| Formula | Space group | Method | Result |
|---|---|---|---|
| TlSe | Pm-3m, no. 221 | PET-OMat-S (machine-learned potential) | unit cell volume 53.33 Å³; number of atoms in the cell 2 |
| SrMgS2 | R-3m, no. 166 | DFT (PBE) | unit cell volume (hexagonal axes, 12 atoms) 270.2 Å³ |
| Cd2Hg2SSeTe2 | Amm2, no. 38 | PET-OMAD-S (machine-learned potential) | unit cell volume 486.9 Å³; number of atoms in the cell 16; volume per atom 30.43 Å³ |
| VOF3 | P42nm | r2SCAN+D4 | unit cell volume 253.4 Å³; number of atoms in the cell 20 |
| Hf4Zr2VSb2 | Amm2 | MACE-MPA-0 (machine-learned potential) | unit cell volume 383.7 Å³; number of atoms in the cell 18; volume per atom 21.32 Å³ |
| LaHfBO5 | C2, no. 5 | DFT (PBE) | unit cell volume 423.0 Å³; number of atoms in the cell 32; volume per atom 13.22 Å³ |
| LaNiGa5 | P4/mmm, no. 123 | DFT-LDA | unit cell volume (Z = 1) 124.0 Å³ |
| Sn3GeO8 | Pmmm | PET-OMat-S (machine-learned potential) | unit cell volume 143.4 Å³; number of formula units Z 1 |
| CuNi3Al6 | Amm2, no. 38 | MACE-MPA-0 (machine-learned potential) | unit cell volume 257.8 Å³; number of atoms in the cell 20 |
| Zr3Pd4BiAs3 | I222 | DFT (r2SCAN) | unit cell volume 470.0 Å³; number of atoms in the cell 22; volume per atom 21.36 Å³ |
| SrCd3O4 | Pm-3m | DFT (PBEsol) | unit cell volume (8 atoms) 110.6 Å³; volume per atom 13.83 Å³ |
| Ge6SiC3 | Cm | GFN1-xTB (tight binding) | unit cell volume 330.7 Å³; number of atoms in the cell 20 |
| Zn3SSe2 | I-4m2, no. 119 | PET-OMat-S (machine-learned potential) | unit cell volume 269.3 Å³; number of atoms in the cell 12 |
| Ba2CaGe2N2 | P2_1/m, no. 11 | DFT (r2SCAN) | unit cell volume 336.3 Å³; number of atoms in the cell 14 |
| Pb3Sn2S5 | Immm | PET-MAD-S 1.6 (machine-learned potential) | unit cell volume 520.0 Å³; number of atoms in the cell 20 |
| Ba3Er4O9 | R32, no. 155 | DFT (r2SCAN) | unit cell volume (hexagonal axes, 48 atoms) 793.9 Å³ |
| Hg2SnF4 | I4/m, no. 87 | r2SCAN+rVV10 | unit cell volume (14 atoms) 254.2 Å³ |
| Cs2PtSi2 | P-3m1 | MS2 | unit cell volume (5 atoms) 221.9 Å³ |
| CrNi5 | Cmmm, no. 65 | DFT (r2SCAN) | unit cell volume 130.0 Å³; number of atoms in the cell 12 |
| AgAu3Hg4Se4 | P-1, no. 2 | DFT (PBEsol) | unit cell volume 307.0 Å³; number of formula units Z 1 |
| Zr3GeAs | Cmcm, no. 63 | DFT (PBEsol) | unit cell volume 410.4 Å³; number of atoms in the cell 20 |
| CaPbTe2 | P4/mmm, no. 123 | WC | unit cell volume 130.3 Å³; number of atoms in the cell 4 |
| TaPO5 | P4/nmm, no. 129 | MACE-MPA-0 (machine-learned potential) | unit cell volume (14 atoms) 171.5 Å³; volume per atom 12.25 Å³ |
| Ba2Pt3ZnSi4 | P-4m2, no. 115 | DFT (r2SCAN) | unit cell volume (10 atoms) 197.4 Å³ |